First-principles data

PdAg2Zn4 (space group #10) was studied in r²SCAN (remark: metallic, and in good metals electrons carry most of the heat), where its K/G equals 4.31, its P-wave velocity VP equals 3.88 km s⁻¹, its transverse speed of sound equals 1.63 km s⁻¹, its mean acoustic wave velocity equals 1.85 km s⁻¹, its T_Debye equals 221 K and its κL,min equals 0.64 W m⁻¹ K⁻¹.